DFT results

[DFT-PBEsol] gray antimony (Sb): cell volume V (hexagonal axes, 6 atoms) = 179.2 Å³, volume per atom = 29.86 Å³
[DFT-r2SCAN] FeSiB [C2/m, monoclinic]: volume of the unit cell = 119.9 Å³, number of atoms in the cell = 12
[r2SCAN+U+rVV10] NiNpCl6 [P-31m, trigonal]: unit cell volume = 213.4 Å³, number of atoms in the cell = 8, volume per atom = 26.68 Å³
[BLYP] Zr3N [R-3c, rhombohedral]: cell volume V (hexagonal axes) = 455.6 Å³, number of atoms in the cell = 24, volume per atom = 18.98 Å³
[PET-MAD-S 1.6 (machine-learned potential)] GaAlPSb [P2221, orthorhombic]: unit cell volume = 196.0 Å³, number of atoms in the cell = 8
[DFT-HSE06] CrIr5 [P-62m]: unit cell volume (Z = 1) = 81.07 Å³
[DFT-r2SCAN] Na2Ni2SnO6 [C2]: unit cell volume = 252.3 Å³, number of formula units Z = 2
[DFT-r2SCAN] TlAlSiO4 [Pnma]: conventional cell volume (Z = 4) = 421.7 Å³
[DFT-r2SCAN] TiAl12 [Im-3, cubic]: unit-cell volume (26 atoms) = 438.7 Å³
[AM05] TlRbBi2S4 [C2, monoclinic]: unit cell volume (16 atoms) = 493.7 Å³, volume per atom = 30.85 Å³
[DFT-HSE06] Pt5In [P2/m, monoclinic]: volume of the unit cell (Z = 1) = 94.66 Å³
[DFT-r2SCAN] TaAlGe [I4mm, tetragonal]: unit-cell volume = 96.92 Å³, number of formula units Z = 2